Computed values

NiPt2 [Pnma]
functional: r²SCAN
energy of the cheapest swap of two unlike atoms: 0.09 eV

Ti8NiZn3 [P4/mmm]
functional: r²SCAN
energy of the cheapest swap of two unlike atoms: 0.43 eV